La5PdAg4 (P4/mmm); r2SCAN meta-GGA; 5d orbital population per La atom (occupied states): 2.2; normalized first moment of the occupied La 5d projected density of states about EF: -1.80 eV; 4f orbital population per La atom (occupied states): 0.2; normalized first moment of the occupied La 4f projected density of states about EF: -1.61 eV; 4d orbital population per Pd atom (occupied states): 9.2; normalized first moment of the occupied Pd 4d projected density of states about EF: -3.22 eV